First-principles data

Within DFT-r2SCAN, orthorhombic ordered Hf2.5Ti2.5Si3 in Amm2 is found to have a lightness (L*) of 79, a CIELAB red-green coordinate a* of 0.00, a CIE 1976 b* coordinate of 2 and a colour coordinate C* (CIELAB) of 2.
hexagonal intermetallic Ca2MgCu3 in P63/mmc was studied in DFT-r2SCAN, where its lightness (L*) equals 90, its CIELAB red-green coordinate a* equals -2, its CIE 1976 b* coordinate equals 19 and its colour coordinate C* (CIELAB) equals 19.
Within DFT-r2SCAN, hexagonal intermetallic SmGa2 in P6/mmm is found to have a lightness (L*) of 73, a CIELAB red-green coordinate a* of -7, a CIE 1976 b* coordinate of 0.00 and a colour coordinate C* (CIELAB) of 7.
orthorhombic intermetallic Mg2TiIr2 in Cmmm was studied in DFT-r2SCAN, where its lightness (L*) equals 81, its CIELAB red-green coordinate a* equals 0.00, its CIE 1976 b* coordinate equals 4 and its colour coordinate C* (CIELAB) equals 4.
Within DFT-r2SCAN, tetragonal intermetallic TaZn in P4/mmm is found to have a lightness (L*) of 76, a CIELAB red-green coordinate a* of 1, a CIE 1976 b* coordinate of 5 and a colour coordinate C* (CIELAB) of 5.
Within DFT-r2SCAN, cubic intermetallic MgPtAgIn in F-43m is found to have a lightness (L*) of 73, a CIELAB red-green coordinate a* of 24, a CIE 1976 b* coordinate of -3 and a colour coordinate C* (CIELAB) of 24.
tetragonal intermetallic Hf2Nb2Pd in I4/mmm was studied in DFT-r2SCAN, where its lightness (L*) equals 81, its CIELAB red-green coordinate a* equals 0.00, its CIE 1976 b* coordinate equals 2 and its colour coordinate C* (CIELAB) equals 2.
Within DFT-r2SCAN, tetragonal yttrium nickel germanide (YNi2Ge2) in I4/mmm is found to have a lightness (L*) of 69, a CIELAB red-green coordinate a* of 0.00, a CIE 1976 b* coordinate of -1 and a colour coordinate C* (CIELAB) of 1.
Within DFT-r2SCAN, orthorhombic intermetallic ZrVCo in Imma is found to have a lightness (L*) of 82, a CIELAB red-green coordinate a* of 0.00, a CIE 1976 b* coordinate of 2 and a colour coordinate C* (CIELAB) of 2.
orthorhombic intermetallic Cu6Au5In in Cmmm was studied in DFT-r2SCAN, where its lightness (L*) equals 85, its CIELAB red-green coordinate a* equals 6, its CIE 1976 b* coordinate equals 15 and its colour coordinate C* (CIELAB) equals 16.
Within DFT-r2SCAN, WRh9Ga2 in P4/mmm is found to have a lightness (L*) of 85, a CIELAB red-green coordinate a* of -1, a CIE 1976 b* coordinate of 0.00 and a colour coordinate C* (CIELAB) of 1.
orthorhombic intermetallic CuAg6Au5 in Immm was studied in DFT-r2SCAN, where its lightness (L*) equals 92, its CIELAB red-green coordinate a* equals 0.00, its CIE 1976 b* coordinate equals 30 and its colour coordinate C* (CIELAB) equals 30.
Within DFT-r2SCAN, Ca2Rh in Fm-3m is found to have a lightness (L*) of 78, a CIELAB red-green coordinate a* of -4, a CIE 1976 b* coordinate of 14 and a colour coordinate C* (CIELAB) of 15.
Within DFT-r2SCAN, orthorhombic intermetallic Ca2RhPdSn4 in Amm2 is found to have a lightness (L*) of 75, a CIELAB red-green coordinate a* of 1, a CIE 1976 b* coordinate of 1 and a colour coordinate C* (CIELAB) of 1.
Within DFT-r2SCAN, orthorhombic intermetallic Y2Ni4Al3 in Cmce is found to have a lightness (L*) of 80, a CIELAB red-green coordinate a* of 0.00, a CIE 1976 b* coordinate of 6 and a colour coordinate C* (CIELAB) of 6.
monoclinic intermetallic ScPt6Cu5 in P2/m was studied in DFT-r2SCAN, where its lightness (L*) equals 80, its CIELAB red-green coordinate a* equals 3, its CIE 1976 b* coordinate equals 3 and its colour coordinate C* (CIELAB) equals 5.